glassy copper-yttrium (57 at.% Cu and 43 at.% Y) was studied in r²SCAN (remark: a learned potential made the glass; this method failed its lab check), where its total thermal conductivity at 600 K equals 9.72 W/m·K.

Within r²SCAN, Sc$_{2}$HfRh$_{3}$ (P4/mmm, no. 123) is found to have a D(E$_{F}$) with spin-orbit interaction of 0.67 per eV per atom and an atomisation energy per atom including spin-orbit effects of 5.99 eV/atom.

Within r²SCAN, SrAuZnSi$_{2}$ (F222, no. 22) is found to have a V/N of 19 Å^3/atom.

Within LDA, SnGeBi$_{2}$Te$_{5}$ (R3m, no. 160) is found to have a frequency of the lowest Γ-point optical mode (negative values denote imaginary frequencies) of 26.89 cm⁻¹.